DFT results

crystal	space group	system	functional	remark	highest phonon wavenumber at q = 0 (without LO–TO splitting) [1/cm]
hexagonal Zr$_{2}$FeAs$_{2}$ (zirconium iron arsenide)	P6$_{3}$/mmc	-	SevenNet-l3i5 (machine-learned potential)	doubtful: it relaxed to a cell whose proportions differ from the given one's by over 8%; without LO-TO splitting	302
tetragonal Rh-Co-Ni-Cu compound RhCo$_{3}$Ni$_{2}$Cu$_{6}$	I4/mmm	-	r2SCAN	without LO-TO splitting	266
orthorhombic Co-Sn compound CoSn$_{3}$	Cmce	-	r2SCAN	has imaginary modes; without LO-TO splitting	206
tetragonal Cu-Ni-Sn compound Cu$_{2}$NiSn	P4/mmm	-4.5% uniaxial deformation along [110], cell otherwise fixed	HSE06	without LO-TO splitting	267
hexagonal Ti$_{3}$Mo$_{3}$Ge$_{2}$Si	P$\bar{6}$2m	-	PBEsol	without LO-TO splitting	456
tetragonal Zr-Ga-Al compound ZrGa$_{2}$Al	P4/mmm	-	PBEsol	without LO-TO splitting	294
monoclinic ordered AgGaS$_{1.5}$Te$_{0.5}$	C2	+1.5% equibiaxial strain in (010), other strain components zero	HSE06	without LO-TO splitting	332
NaZnCoH6	P312	-	SevenNet-0+D3(BJ) (machine-learned potential)	without LO-TO splitting	1658
triclinic SrAu$_{2}$SiS$_{3}$Se	P1	-	HSE06	without LO-TO splitting	515
cubic Co$_{3}$PdC (cobalt palladium carbide)	Pm$\bar{3}$m	-	HISS	without LO-TO splitting	713
cubic Sc-Zr-Ru-Fe compound ScZrRuFe	F$\bar{4}$3m	-	r2SCAN	without LO-TO splitting	264
tetragonal TaRu$_{5}$Si$_{4}$ (tantalum ruthenium silicide)	P4/mmm	under 4 GPa	PET-MAD-S 1.6 (machine-learned potential)	without LO-TO splitting	444
cubic Sc$_{4}$PSe$_{3}$	Pm$\bar{3}$m	ε$_{biax}$ = -2% in the (111) plane	r2SCAN	without LO-TO splitting	297
Ca2RuF8	C2/m	-	r2SCAN	without LO-TO splitting	658
Cs2PbO3	Cmcm	-	r2SCAN	without LO-TO splitting	583
hexagonal BaZnGe (barium zinc germanide)	P6$_{3}$/mmc	-	HSEsol	without LO-TO splitting	198